SrGeCO (P3m1) | PBE | cell volume (4 atoms): 79.01 Å³
Ga₂AuBaGe (P4mm) | r2SCAN | unit cell volume: 226.9 Å³ | number of formula units Z: 2
HgNa₄Te₂ (P4/mmm) | r²SCAN+rVV10 | cell volume: 203.6 Å³ | number of formula units Z: 1
TlGaSSe (P3m1) | SevenNet-0+D3(BJ) (machine-learned potential) | cell volume: 202.2 Å³ | number of formula units Z: 2
terbium iron garnet (Tb₃Fe₅O₁₂) | PBEsol | unit cell volume (160 atoms): 1846 Å³ | volume per atom: 11.54 Å³
HfScN₂ (R3̄m) | r2SCAN | cell volume V (hexagonal axes, Z = 3): 137.6 Å³
Bi4Al3GaO12 (P2) | r2SCAN | unit-cell volume: 270.1 Å³ | number of atoms in the cell: 20 | volume per atom: 13.51 Å³
SnSSe (Cm) | PET-OMat-S (machine-learned potential) | cell volume (Z = 8): 625.1 Å³